DFT results

CB electrons in BaAg2TiS4 (I222) was studied in HSE06 with spin–orbit coupling, where its Seebeck coefficient S at room temperature and doping concentration 1e+18 cm⁻³ equals -539 μV/K, its Seebeck coefficient S at room temperature and doping concentration 1e+19 cm⁻³ equals -343 μV/K, its Seebeck coefficient S at room temperature and doping concentration 1e+20 cm⁻³ equals -165 μV/K and its Seebeck coefficient S at room temperature and doping concentration 1e+21 cm⁻³ equals -61 μV/K. Within r²SCAN with spin–orbit coupling, p-type transport in PrRh3C (Pm-3m) (remark: The undoped crystal's own electrons and holes change the coefficient by 10 μV/K or more up to 10²¹ per cm³ at 300 K, up to 10²¹ at 600 K and up to 10²¹ at 900 K, and the second set's often at heavier doping and lower temperature too. Those values, of which some even have their sign reversed, hang on the overlap, and on giving electrons and holes the same relaxation time. r2SCAN can close a real gap. In the DFT code and without spin-orbit coupling, HSE06 gives these bands no gap) is found to have a Seebeck coefficient S at room temperature and doping concentration 1e+18 cm⁻³ of -6 μV/K, a Seebeck coefficient S at room temperature and doping concentration 1e+19 cm⁻³ of -6 μV/K, a Seebeck coefficient S at room temperature and doping concentration 1e+20 cm⁻³ of -6 μV/K and a Seebeck coefficient S at room temperature and doping concentration 1e+21 cm⁻³ of -4 μV/K.